DFT results

## glassy Al0.5N0.5, B at the Al position
DFT-HSE06 results
remark: this method failed its lab check in oxides; a learned potential made the glass; the carrier often lies away from the defect
standard deviation over sites of the transition level above valence band (+1/0): 0.09 eV
standard deviation over sites of the transition level above valence band (0/-1): 0.22 eV

## AgBrF3 [P1]
r2SCAN+rVV10 results
energy above hull: 87 meV/atom
cohesive energy: 2.44 eV/atom
density: 4.62 g/cm³

## NbCoAl [I4mm], Ta at the Nb position, 1-in-9 replacement
DFT-PBEsol results
substitution energy: 0.0 eV

## Cs2CaPuBr6 [Fm-3m]
DFT-HSE06 results
calculated least direct gap: 1.46 eV

## Ca7Si3O [Cmcm]
DFT-r2SCAN results
calculated Kane energy of the transition across the least direct gap: 0.39 eV

## SrPdAg2In [Imm2]
DFT-r2SCAN results
mean Bader basin volume (Sr): 19.9 Å³
mean Bader basin volume (Pd): 25.0 Å³
mean Bader basin volume (Ag): 24.0 Å³
mean Bader basin volume (In): 22.8 Å³

## Cd5Zn2STe6 [Cm]
PET-OMat-S+D3(BJ) (machine-learned potential) results
bulk modulus: 44 GPa

## ZrCu6In6 [Immm]
DFT-r2SCAN results
wavelength (dip in reflectance): 610 nm
reflectance (dip in reflectance): 55 %

## Fe2NiGaN [P4/mmm]
DFT-r2SCAN results
interband ε2 (0.5 eV): 23
interband ε2 (0.75 eV): 21
interband ε2 (1 eV): 24
interband ε2 (1.25 eV): 22
interband ε2 (1.5 eV): 22
interband ε2 (2 eV): 22

## Ba2LaInTe5 [Cmc2_1]
r2SCAN+rVV10 results
mean Bader charge (Ba): 1.42 e
mean Bader charge (La): 1.73 e
mean Bader charge (In): 0.77 e
mean Bader charge (Te): -1.07 e

## thortveitite-type Y2Si2O7, Ge at the O position (site 3 of 3), 4.76% Ge doping
DFT-PBEsol results
calculated widest gap near the Fermi level: 1.376 eV
calculated gap between filled and empty levels: 1.376 eV

## ScAl5N6 [P3m1]
M11-L results
hole mass (harmonic mean over directions): 1.651 m_e

## TiRuRhB [F-43m]
PET-OMat-S (machine-learned potential) results
longitudinal speed of sound in a polycrystal: 6.242 km/s
transverse speed of sound in a polycrystal: 2.893 km/s
elastic Debye temperature: 420.6 K

## Tl3CrBr6 [P2_1/c]
r2SCAN+U+rVV10 results
band centre from the valence band top (filled shells, Br 4p): -1.91 eV

## CuNbO3 [C2/m], Mg at the Cu position, Wyck. 4i, x/a = 0.22, y/b = 0, z/c = 0.21
r2SCAN with HSE06 band edges results
remark: further charges may be stable
unpaired electrons (charge +1): 0.00
unpaired electrons (charge 0): 1

## Ba2RhNpS6 [C2/m]
r2SCAN shifted to the HSE06 gap results
refractive index at long wavelengths: 3.07
electronic permittivity: 9.44
refractive index at 589 nm: 3.22
birefringence at long wavelengths: 0.289
birefringence at 589 nm: 0.502
onset of direct absorption at 1 per μm: 1.13 eV

## ZrTaCSn [P3m1], P3m1 order with 33% unlike pairs
LAK results
density of states within about 0.4 eV of the Fermi level: 0.451 states/eV per atom

## Ga2Al4O9 [P-3c1]
DFT-r2SCAN results
mean phonon frequency (Ga): 247 cm-1
mean phonon frequency (Al): 427 cm-1
mean phonon frequency (O): 525 cm-1

## Ti2VCo [Fm-3m]
DFT-r2SCAN results
energy of formation: -0.2 eV/atom

## Ni2PdPt9 [P4/mmm]
DFT-r2SCAN results
energy above hull: 0.0 meV/atom
cohesive energy: 5.46 eV/atom
density: 18.7 g/cm³

## K2Pd3Se4 [Fddd]
r2SCAN+rVV10 shifted to the HSE06 gap results
refractive index at long wavelengths: 2.89
electronic permittivity: 8.34
refractive index at 589 nm: 3.77
birefringence at long wavelengths: 0.278
birefringence at 589 nm: 0.699
onset of direct absorption at 1 per μm: 1.68 eV

## FrTiVF6 [Imma]
DFT-HSE06 results
calculated least direct gap: 1.76 eV
calculated band gap with spin-orbit coupling: 1.70 eV

## Mg2CoV2O8 [Cmce]
r2SCAN+U results
free path beyond which half of the heat is carried at 300 K by the Boltzmann equation in r2SCAN+U: 46.2 nm
share of the heat-carrying phonons' scattering that is by four-phonon collisions at 300 K by the Boltzmann equation in r2SCAN+U: 4.2 %

## Cu13Ge3MoS16 [P-43n], (111) surface, ending in Mo over 16 S and, on the other side, ending in Cu13Ge3 over 16 S
DFT-r2SCAN results
mean surface energy: 0.66 J/m²
mean tensile surface stress averaged over directions: 0.1 N/m